Calculated properties

We ran HSE06+D3(BJ) on trigonal Nb2VS4Te2 (P3m1) (remark: another spin order may be lower) and found that its total magnetic moment per formula unit is 2.92 μB.
When rhombohedral MnSO3 (manganese sulfite) (R-3) is calculated with r2SCAN+U, the total magnetic moment per formula unit is 0.00 μB.
We ran r2SCAN+rVV10 on hexagonal Y5Sb3S (P6_3/mcm) and found that its total magnetic moment per formula unit is 0.00 μB.
We ran DFT-LDA on rhombohedral TiTaCo3Ir (R3m) (remark: another spin order may be lower) and found that its total magnetic moment per formula unit is 2.24 μB.
We ran DFT (PBE) on tetragonal Ti2H3 (P4_2/nnm) and found that its total magnetic moment per formula unit is 0.00 μB.
When hexagonal Sc5Sn4 (P6_3/mcm) is calculated with r2SCAN meta-GGA, the total magnetic moment per formula unit is 0.00 μB.
We ran r2SCAN+rVV10 on tetragonal Th2Cu2Sn (P4/mbm) and found that its total magnetic moment per formula unit is 0.00 μB.
When monoclinic Na3Hg6Sn4F23 (Cm) is calculated with r2SCAN meta-GGA, the total magnetic moment per formula unit is 0.00 μB.
When triclinic CdAl12Sn5O24 (P1) is calculated with r2SCANh, the total magnetic moment per formula unit is 0.00 μB.
We ran DFT (PBEsol) on orthorhombic TaRh6In5 (Cmmm) and found that its total magnetic moment per formula unit is 0.00 μB.
We ran r2SCAN meta-GGA on tetragonal MnFe5P (P4/mmm) (remark: doubtful: it relaxed to a cell whose proportions differ from the given one's by over 8%; another spin order may be lower) and found that its total magnetic moment per formula unit is 16.86 μB.
We ran r2SCAN meta-GGA on Sc4Ge3Se (Cmcm) and found that its total magnetic moment per formula unit is 0.00 μB.
We ran r2SCAN meta-GGA on Ti6ON (P-31c) and found that its total magnetic moment per formula unit is 0.00 μB.
We ran HSE06 hybrid DFT on cubic Rb2KMoCl6 (Fm-3m) and found that its total magnetic moment per formula unit is 0.00 μB.
We ran r2SCAN+rVV10 on monoclinic In2SiF6 (C2/m) and found that its total magnetic moment per formula unit is 0.00 μB.
When rhombohedral CoAg2Cu2 (R3m) is calculated with r2SCAN meta-GGA (remark: another spin order may be lower), the total magnetic moment per formula unit is 1.95 μB.
We ran r2SCAN meta-GGA on hexagonal Co19Ir5 (P-6m2) and found that its total magnetic moment per formula unit is 39.14 μB.
We ran r2SCAN meta-GGA on monoclinic ScP2O7 (P2_1) and found that its total magnetic moment per formula unit is 1.0 μB.
We ran r2SCAN+U+rVV10 on triclinic FeNbCl6 (P-1) (remark: the magnetic order is undecided) and found that its total magnetic moment per formula unit is 3.00 μB.
We ran r2SCAN meta-GGA on ThGeS (P4/nmm) and found that its total magnetic moment per formula unit is 0.00 μB.
When tetragonal BaAgTeBr (P4/nmm) is calculated with r2SCAN+rVV10, the total magnetic moment per formula unit is 0.00 μB.
When rhombohedral perovskite LaCuO3 is calculated with r2SCAN meta-GGA, the total magnetic moment per formula unit is 0.00 μB.
We ran r2SCAN+rVV10 on zavaritskite (bismuth oxyfluoride) and found that its total magnetic moment per formula unit is 0.00 μB.
We ran r2SCAN meta-GGA on TiV5C4 (C2/m) (remark: the magnetic order is undecided) and found that its total magnetic moment per formula unit is 0.39 μB.
When hexagonal CaCd2 (P6_3/mmc) is calculated with r2SCAN meta-GGA, the total magnetic moment per formula unit is 0.00 μB.
We ran MS-PBEl on TiVSn2S8 (P2/m) (remark: another spin order may be lower) and found that its total magnetic moment per formula unit is 1.00 μB.
We ran r2SCAN+U on orthorhombic MnFeVO5 (Pnma) and found that its total magnetic moment per formula unit is 0.00 μB.
We ran r2SCAN+rVV10 on trigonal Sn2GeTe3 (P-3m1) and found that its total magnetic moment per formula unit is 0.00 μB.
When Ni2CoSn (F-43m) is calculated with MGGAC (remark: another spin order may be lower), the total magnetic moment per formula unit is 2.10 μB.
When Ti3HgC (Pm-3m) is calculated with DFT (PBEsol), the total magnetic moment per formula unit is 0.00 μB.
We ran HSE06 hybrid DFT on tetragonal Fe5PtPd3Ni (P4mm) (remark: another spin order may be lower) and found that its total magnetic moment per formula unit is 18.37 μB.
When rhombohedral LuSc5Au6Sb8 (R3m) is calculated with r2SCAN+rVV10, the total magnetic moment per formula unit is 0.00 μB.